First-principles data

Within DFT (PBE), tetragonal Li5Cu2Al in P4mm, No. 99 is found to have a total magnetic moment of 0.00 μB per formula unit. Within r2SCAN meta-GGA, orthorhombic YMg3Si4 in Amm2, No. 38 is found to have a total magnetic moment of 0.00 μB per formula unit. tetragonal Ta9W4Os3Se2 in P4mm, No. 99 was studied in r2SCAN+rVV10, where its total magnetic moment equals 0.00 μB per formula unit. Within r2SCAN+rVV10, LiBC2 in Amm2 is found to have a total magnetic moment of 0.00 μB per formula unit. cubic LaNi5 in F-43m, No. 216 was studied in r2SCAN meta-GGA, where its total magnetic moment equals 2.54 μB per formula unit. Within r2SCAN meta-GGA, tetragonal Sc3MgCu4 in P4/mmm, No. 123 is found to have a total magnetic moment of 0.00 μB per formula unit. Within r2SCAN meta-GGA, tetragonal RaMnSbF in P4/nmm, No. 129 (remark: not the ground state) is found to have a total magnetic moment of 4.89 μB per formula unit. Within r2SCAN meta-GGA, CaIn2Sn2 in Cmmm is found to have a total magnetic moment of 0.00 μB per formula unit. Within r2SCAN meta-GGA, hexagonal Ra7Ba25O32 in P-6m2, No. 187 is found to have a total magnetic moment of 0.00 μB per formula unit. monoclinic (NO)(PF6) in Cc, No. 9 was studied in r2SCAN+rVV10, where its total magnetic moment equals 0.00 μB per formula unit. AlGe14VO32 in Cmmm was studied in r2SCAN+rVV10, where its total magnetic moment equals 0.00 μB per formula unit. Within r2SCAN meta-GGA, V2NiGa in Immm is found to have a total magnetic moment of 0.00 μB per formula unit.